DFT results

crystal  space group  method  volume of the conventional unit cell [Å³]  number of atoms in the cell  volume per atom [Å³]
Y₂MgPd₂  P4/mbm  r²SCAN  222.5  10  22.25